Calculated properties

r2SCAN meta-GGA predicts that cubic TiFeIrAl (F-43m) has a heat capacity C_v at 50 K of 11.2 J/(mol K), a heat capacity C_v at 100 K of 40.8 J/(mol K), a heat capacity C_v at 200 K of 75.6 J/(mol K), a heat capacity C_v at 298 K of 87.6 J/(mol K), a heat capacity C_v at 600 K of 96.4 J/(mol K) and a heat capacity C_v at 1000 K of 98.4 J/(mol K).